1. IrPtBaSi2 (I-4m2, #119): PBEsol E_form -0.8 eV per atom